Simulation summary

FeGdON (Pca21, orthorhombic) by r2SCAN => electron density of states mass 3.9 m_e, effective density of conduction states at 300 K 1.9e+20 per cm³, distance to the next conduction band of its spin 0.25 eV, hole mass 6.0 m_e, hole density of states mass 12 m_e, effective density of valence states at 300 K 1.1e+21 per cm³